rhombohedral CaIn₂PbBr₆ (No. 146), uniaxially strained by -1.5% along [0001] by DFT (r2SCAN) -> lattice constant a 8.066 Å, lattice constant c 19.56 Å, density 4.324 g/cm³, mean distance to the nearest neighbour 2.987 Å, shortest distance from Pb to its first shell of neighbours 3.014 Å, longest distance from Pb to its first shell of neighbours 3.033 Å
monoclinic ordered CuAlS₀.₅Te₁.₅ (No. 5), substitutional Sb on the S site, 1 of 4 replaced by DFT (r2SCAN) -> lattice constant a 13.14 Å, lattice constant b 5.883 Å, lattice constant c 5.880 Å, mean distance from the doped site to its 4 nearest neighbours 2.558 Å, change in volume per atom 2.419 %